Simulation summary

B<sub>3</sub>P<sub>2</sub>Sb in P-4m2 was studied in PET-MAD-S 1.6 (machine-learned potential), where its unit cell volume (12 atoms) equals 163.5 Å³.

Sr2CrCl6 in C2/m was studied in r2SCAN+rVV10, where its unit cell volume equals 477.7 Å³ and its number of formula units Z equals 2.

Within r2SCAN+rVV10, Ba<sub>3</sub>Bi<sub>2</sub>O in Cmcm is found to have a unit-cell volume of 842.2 Å³ and a number of formula units Z of 4.

TaNbO<sub>5</sub> in Pmc2<sub>1</sub> was studied in MACE-MPA-0 (machine-learned potential), where its unit cell volume (Z = 2) equals 246.0 Å³ and its volume per atom equals 17.57 Å³.

Within r²SCAN, VCoSi in R-3m is found to have a volume of the unit cell (hexagonal axes, Z = 6) of 239.4 Å³.

Al<sub>3</sub>O<sub>4</sub>F in P-3 was studied in r2SCAN+rVV10, where its unit cell volume equals 427.2 Å³ and its number of formula units Z equals 6.

Within PET-OMat-S (machine-learned potential), V<sub>3</sub>Mo<sub>2</sub>Pd in P4/mmm is found to have a volume of the conventional unit cell (Z = 1) of 87.51 Å³.

Within r²SCAN, double perovskite NaBa<sub>2</sub>ReO<sub>6</sub> is found to have a volume of the conventional unit cell of 571.2 Å³ and a number of atoms in the cell of 40.

NaSrN in P42/mmc was studied in r²SCAN, where its volume of the unit cell (6 atoms) equals 128.1 Å³.

TiNb3Mo5 in Imm2 was studied in PET-MAD-S 1.6 (machine-learned potential), where its unit cell volume (18 atoms) equals 298.4 Å³ and its volume per atom equals 16.58 Å³.

Y<sub>2</sub>PBi in P4/nmm was studied in rMS-RPBEl, where its unit-cell volume (8 atoms) equals 246.5 Å³ and its volume per atom equals 30.81 Å³.

Within optB88-vdW, Rb2LaScS4 in P2/m is found to have a conventional cell volume (8 atoms) of 219.1 Å³.

Nb<sub>9</sub>VO<sub>25</sub> in I-4 was studied in r2SCAN+rVV10, where its volume of the conventional unit cell equals 945.7 Å³, its number of atoms in the cell equals 70 and its volume per atom equals 13.51 Å³.

Within r2SCAN+rVV10, C<sub>8</sub>H<sub>6</sub>O<sub>4</sub> in P-1 is found to have a unit cell volume (Z = 2) of 327.2 Å³.

BaSrAg<sub>4</sub>As<sub>4</sub> in I4<sub>1</sub>/amd was studied in PBE, where its unit-cell volume equals 934.6 Å³ and its number of atoms in the cell equals 40.

In<sub>2</sub>AlN<sub>3</sub> in Cmc2<sub>1</sub> was studied in PBE, where its unit cell volume equals 336.0 Å³, its number of formula units Z equals 4 and its volume per atom equals 14.00 Å³.

Within r2SCAN+rVV10, YCoTe in F-43m is found to have a cell volume V of 243.2 Å³ and a number of atoms in the cell of 12.

Within PBEsol+D3(BJ), Mg<sub>5</sub>HgO<sub>6</sub> in C2/m is found to have a unit cell volume of 240.7 Å³ and a number of formula units Z of 2.

KV<sub>3</sub>O<sub>8</sub> in P2<sub>1</sub>/m was studied in PBE+U, where its unit cell volume equals 356.9 Å³ and its number of formula units Z equals 2.

Within optB88-vdW, NaMn<sub>2</sub>InSe<sub>4</sub> in I-42m is found to have a volume of the conventional unit cell (Z = 2) of 442.8 Å³.

GaS in R-3m was studied in PET-OMAD-S+D3(BJ) (machine-learned potential), where its cell volume (hexagonal axes) equals 243.0 Å³, its number of formula units Z equals 6 and its volume per atom equals 20.25 Å³.

PbAlF<sub>5</sub> in P4 was studied in r²SCAN, where its unit cell volume equals 97.79 Å³, its number of atoms in the cell equals 7 and its volume per atom equals 13.97 Å³.

Within PET-MAD-S 1.6 (machine-learned potential), InB<sub>4</sub>NP<sub>4</sub> in R3m is found to have a volume of the conventional unit cell (hexagonal axes, Z = 3) of 375.7 Å³.

Within r2SCAN+rVV10, InSe in P6<sub>3</sub>mc is found to have a unit-cell volume of 472.2 Å³, a number of formula units Z of 8 and a volume per atom of 29.51 Å³.